Compound & Symmetry & Theory & Result \\
\hline
Na3Tl3CrO8 & #166 & DFT-r2SCAN & magnitude of the spin contribution to the chromium magnetic moment in the presence of SOC 1.68 μ_B \\
NaAm3I8 & #166 & r2SCAN+rVV10 & magnitude of the spin contribution to the americium magnetic moment in the presence of SOC 6.30 μ_B; net spin moment with SOC 19.58 μB per formula unit \\
HfNbFe2 & P4/mmm & DFT-r2SCAN & magnitude of the spin contribution to the iron magnetic moment in the presence of SOC 1.55 μ_B \\
Pa6NCl15 & #229 & r2SCAN+rVV10 & magnitude of the spin contribution to the protactinium magnetic moment in the presence of SOC 0.50 μ_B; net spin moment with SOC 3.76 μB per formula unit \\
Y2MnIr3 & #166 & DFT-r2SCAN & magnitude of the spin contribution to the manganese magnetic moment in the presence of SOC 3.40 μ_B; net spin moment with SOC 3.13 μB per formula unit \\
MnAg3Au4 & #139 & DFT-r2SCAN & magnitude of the spin contribution to the manganese magnetic moment in the presence of SOC 4.32 μ_B; net spin moment with SOC 4.48 μB per formula unit \\
Tl2UBr6 & #2 & r2SCAN+rVV10 & magnitude of the spin contribution to the uranium magnetic moment in the presence of SOC 1.83 μ_B; net spin moment with SOC 1.90 μB per formula unit \\
Cs2MnSnTe4 & #70 & r2SCAN+rVV10 & magnitude of the spin contribution to the manganese magnetic moment in the presence of SOC 4.37 μ_B \\
TlBaMnCl5 & C2/c & r2SCAN+U+rVV10 & magnitude of the spin contribution to the manganese magnetic moment in the presence of SOC 4.35 μ_B \\
SrAg2PuF8 & #47 & DFT-r2SCAN & magnitude of the spin contribution to the plutonium magnetic moment in the presence of SOC 3.41 μ_B \\
CeAc2NiO6 & #12 & r2SCAN+U & magnitude of the spin contribution to the nickel magnetic moment in the presence of SOC 1.69 μ_B \\
ordered Sc3Hf1.5Zr0.5 & #11 & DFT-r2SCAN & magnitude of the spin contribution to the zirconium magnetic moment in the presence of SOC 0.23 μ_B \\